First-principles data

Q: What does r2SCAN give for the (010) surface of Mn7(PO4)6 (P-1)?
A: The surface energy is 0.58 J/m2.

Q: What does r2SCAN+rVV10 give for K3LuSb2 (Ibam)?
A: The average frequency weighted by the K partial VDOS is 94 cm^-1, the average frequency weighted by the Lu partial VDOS is 97 cm^-1 and the average frequency weighted by the Sb partial VDOS is 92 cm^-1.

Task: estimate the PET-MAD-S 1.6+D3(BJ) (machine-learned potential) result for rhombohedral molybdenum(IV) sulfide.
Answer: lowest Γ-point phonon frequency excluding acoustic modes (imaginary reported as negative) 261.5 cm^-1

Task: estimate the PBEsol result for YSi2 (Fm-3m).
Answer: N(E) within ~0.2 eV of E_F 0.554 states/eV per atom, average Fermi velocity 7.377 10⁵ m/s and energy relative to the I41/amd phase 782.4 meV atom⁻¹

Task: estimate the GAM result for a (001) film of ZrAgAl (about 11 Å thick (on the ordered crystal's own axes), with Cu for the outermost Ag).
Answer: vacuum work function 3.73 eV

Q: What does r2SCAN give for BeZn3S4 (P-43m, cubic) (remark: signs depend on the cell's orientation)?
A: The linear electrooptic coefficient r41 (ionic term) is -0.22 pm/V.

Task: estimate the r2SCAN result for Gd9Bi5O5 (P4/n).
Answer: N(E_F) 0.29 per eV per atom

Task: estimate the r2SCAN result for SnGaZr4 (P4/mcc, tetragonal).
Answer: real part ε_1 of the complex permittivity for 633 nm light 3.8 and absorptive part ε_2 of the complex permittivity for 633 nm light 17

Task: estimate the r2SCAN result for SrRuIrGa2 (I-4m2).
Answer: width of the hyperbolic frequency range 0.00 eV and average interband dielectric loss factor ε″ over the 800–2500 nm band 36

Q: What does r2SCAN give for a random solid solution of AgGaxIn1−xO2 (x = 0.233) (R-3m, rhombohedral)?
A: The alloy formation energy relative to the end members is 14.4 meV atom⁻¹, the interaction parameter Ω is 0.323 eV per shared site, the volumetric mass density is 7.21 g cm⁻³ and the departure of the cell volume from Vegard's law (positive if larger) is -0.1 %.

Q: What does r2SCAN give for CuNi6Mo (P4/mmm, tetragonal)?
A: The N(E_F) is 0.68 per eV per atom.

Task: estimate the optB88-vdW result for Rh4NiAl5 (P4/mmm) (on the lattice of Co4NiAl5).
Answer: calculated band gap E_g 0.00 eV

Q: What does r2SCAN give for Zn2AgBO4 (I-42m, tetragonal)?
A: The powder SHG coefficient is 5.59 pm/V, the max. d_SHG (all polarizations parallel) is 7.63 pm/V and the Miller's delta is 0.155 pm/V.

Q: What does r2SCAN+U+rVV10 give for NpMnTlBr6 (P-31c, trigonal)?
A: The energy above the convex hull is 75 meV atom⁻¹, the volumetric mass density is 5.17 g cm⁻³ and the ΔE_f with SOC is -1.355 eV per atom.

Q: What does r2SCAN+rVV10 with HSE06 band edges give for Fm-3m K2Te(110) on Fd-3m Ge(100), fit 4?
A: The VBO (K2Te − Ge) is -1.57 eV and the CBO (K2Te − Ge) is 0.545 eV.

Q: What does r2SCAN with spin–orbit coupling give for FePt9Ga2 (P4/mmm)?
A: The MAE/V is 0.61 MJ/m³ and the MCA energy is 0.68 meV per magnetic atom.

Q: What does SevenNet-l3i5 (machine-learned potential) give for CuYOS (R-3m, rhombohedral)?
A: The lowest Γ-point phonon frequency excluding acoustic modes (imaginary reported as negative) is 79.12 cm^-1.

Task: estimate the r2SCAN+rVV10 result for NdRbGeS4 (P21/m, monoclinic).
Answer: energy separation ΔE to the next valence band 0.20 eV

Task: estimate the PET-OMAD-S (machine-learned potential) result for an ultrathin sheet of Ti2ZrHfSe8 (in-plane uniaxial ε = +1%, ⊥ shortest lattice translation).
Answer: strain energy E_s 0.739 meV atom⁻¹ and uniaxial stress (tension positive) 0.601 N/m

Task: estimate the r2SCAN result for Co2MnHf (P4/mmm, tetragonal).
Answer: logarithmic derivative of the magnetic moment with respect to volume 0.70 and bulk modulus B 165 GPa

Q: What does r2SCAN give for Au2Zn2In (I4/mmm)?
A: The N(E_F) is 0.33 per eV per atom.

Task: estimate the PBE0 result for C on O's site next to N on O's site in alpha-quartz SiO2 (P3221) (remark: C_O–N_O(-3) may not be converged).
Answer: E_bind (C_O⁻² + N_O⁻¹ → (C_O–N_O)⁻³, energy released on pairing) -1.28 eV

Task: estimate the r2SCANh result for zircon-type europium(III) vanadate.
Answer: calculated band gap E_g 2.28 eV

Q: What does r2SCAN+U+rVV10 give for CsZnCrCl6 (P312)?
A: The energy separation to the next valence band of the same spin is 0.02 eV.